Simulation summary

crystal	space group	system	functional	remark	energy of formation [eV]
TiZrCN	#160	neutral Ti_Zr, vs. pure elements, 28 atoms/cell	DFT-r2SCAN	-	0.16
Y4BiTe3	#65	neutral Te_Bi, vs. pure elements, 32 atoms/cell	PET-OMAD-S (machine-learned potential)	-	-0.78
Ga4AlP2As3	#1	neutral V_Ga (site 3 of 4), vs. pure elements, 30 atoms/cell	DFT (LDA)	doubtful: it includes the strain energy of another functional's geometry	3.97
MnAsS4	-	neutral V_Mn in a sheet, vs. pure elements, 36 atoms/cell	DFT-r2SCAN	-	5.39
SrLaHfIrO6	#7	neutral V_O, in the oxygen-rich limit	DFT-r2SCAN	-	4.62
Hf3Sn2S3Se7	P3m1	neutral S-on-Sn antisite (site 2 of 2), 45-atom cell, from the pure elements	AM05	doubtful: it includes the strain energy of another functional's geometry	2.14
Ti3CrAl2C2	P3m1	neutral Ti vacancy (site 1 of 3), 32-atom cell, from the pure elements	DFT-HSE06	doubtful: it includes the strain energy of another functional's geometry	3.08
Ti4Nb3Pd	#47	neutral V_Nb (8-fold site), vs. pure elements, 32 atoms/cell	DFT-HSE06	doubtful: it includes the strain energy of another functional's geometry	1.25
orthorhombic divanadium carbide	-	neutral v_V, in the vanadium-rich limit	DFT-r2SCAN	-	4.48
zinc orthotitanate	#95	neutral V_Zn, Wyckoff 4a, (x, y, z) = (0, 0.24, 0), Zn-rich chemical potentials	DFT-r2SCAN	-	5.35
Zr2AlN	#166	neutral Al_Zr, vs. pure elements, 52 atoms/cell	r2SCAN+SOC	-	2.05
In3GaAl3P7	Cm	neutral P vacancy (site 3 of 7), 42-atom cell, from the pure elements	DFT (LDA)	doubtful: it includes the strain energy of another functional's geometry	4.00
TiNb14Al	#123	neutral V_Nb (site 3 of 5), vs. pure elements, 32 atoms/cell	DFT-HSE06	doubtful: it includes the strain energy of another functional's geometry	3.25
Ba2PbB6O12	R-3	neutral O vacancy (next to 2 B), 42-atom cell, from the pure elements	DFT-PBEsol	-	5.53
6R-calcium disilicide	#166	neutral V_Si (site 1 of 2), silicon-rich, 24 atoms/cell	DFT-r2SCAN	-	0.99
W5Ge3	#140	neutral V_Ge, Wyckoff 4a, (x, y, z) = (0, 0, 0.25), Ge-rich chemical potentials	DFT-r2SCAN	-	-0.08
Pt9Pd2Au	#123	neutral Pd_Pt (site 1 of 4), vs. pure elements, 24 atoms/cell	DFT (LDA)	doubtful: it includes the strain energy of another functional's geometry	-0.19
TiMoCN	#143	neutral V_N, vs. pure elements, 36 atoms/cell	DFT-HSE06	doubtful: it includes the strain energy of another functional's geometry	1.91
YTi2Ga4	#139	neutral V_Ti, in the titanium-rich limit	DFT-r2SCAN	-	2.11
SrMgIn3	#119	neutral V_Sr, in the strontium-rich limit	DFT-r2SCAN	-	2.63
Ti3Bi	#5	neutral Bi_Ti (14-fold site), titanium-rich, 32 atoms/cell	MACE-MPA-0 (machine-learned potential)	-	1.61
TiMo2Ge6	#21	neutral V_Ge (next to 5 Ge, 2 Mo and 3 Ti), vs. pure elements, 36 atoms/cell	DFT (LDA)	doubtful: it includes the strain energy of another functional's geometry	1.33
Na3AuIn2	#227	neutral In_Au, vs. pure elements, 24 atoms/cell	PET-OMAD-S (machine-learned potential)	-	0.60
Ba2SnTiO6	#225	neutral Sn_Ti, vs. pure elements, 40 atoms/cell	DFT-r2SCAN	doubtful	4.94
LaHCl2	#160	neutral Cu_i, vs. pure elements, 28 atoms/cell	PET-OMat-S+D3(BJ) (machine-learned potential)	-	2.24
Cu3Ga3Te4Se2	C2	neutral Cu vacancy, site 4c at 0.04 0 0.29, Cu-rich	r2SCAN+rVV10	-	0.08
Ca5MnSe6	#12	neutral V_Ca (site 1 of 3), vs. pure elements, 36 atoms/cell	SevenNet-0 (machine-learned potential)	-	4.45
ordered In0.25Ga0.75P	#115	neutral Ga_In, vs. pure elements, 32 atoms/cell	PET-MAD-S 1.6 (machine-learned potential)	-	-0.36
Ti4BN2	#63	neutral V_N, vs. pure elements, 42 atoms/cell	DFT-r2SCAN	-	4.43
ScPt2Ag	#139	neutral V_Pt, vs. pure elements, 32 atoms/cell	r2SCAN+rVV10	-	2.30
Y4Zn3Ga	#166	neutral V_Y (next to 1 Ga and 7 Zn), vs. pure elements, 32 atoms/cell	PET-OMAD-S (machine-learned potential)	-	2.23
Ga6Al2AsSb7	#156	neutral Ga_Al (site 1 of 2), vs. pure elements, 48 atoms/cell	DFT-r2SCAN	-	0.08